First-principles data

r2SCAN+U, at 0 K, by one route run on LiNbO3-type FeGaO3 [R3c] finished: spontaneous polarization = 110.9 μC cm⁻²
r2SCAN+rVV10, at 0 K, by one route run on LiSb3O7 [#7] finished: spontaneous polarization = 15.6 μC cm⁻²
r2SCAN, at 0 K, by one route run on NaPbF3 [#161] finished: spontaneous polarization = 53.2 μC cm⁻²
vdW-DF-cx, at 0 K, by one route run on NbO2Br [#40] finished: spontaneous polarization = 33.6 μC cm⁻²
r2SCAN+rVV10, at 0 K, by one route run on Sn2P2S6 [#7] finished: spontaneous polarization = 30.3 μC cm⁻² [observed: spontaneous polarisation 15 μC/cm² (ferroelectric, single crystal, 293 K, optical hysteresis loop)]
r2SCAN+D4, at 0 K, by one route run on LiBiSe2 [#43] finished: spontaneous polarization = 22.9 μC cm⁻²
r2SCAN, at 0 K, by one route run on TlTaWO6 [Ima2] finished: spontaneous polarization = 49.4 μC cm⁻²
r2SCAN+D4, at 0 K, by one route run on AlO(OH) [Pmn21] finished: spontaneous polarization = 22.0 μC cm⁻²
vdW-DF-cx, at 0 K, by one route run on BiClF2 [R3m] finished: spontaneous polarization = 16.2 μC cm⁻²
r2SCAN, at 0 K, by one route run on RaBaNb2O7 [Cmc21] finished: spontaneous polarization = 33.3 μC cm⁻²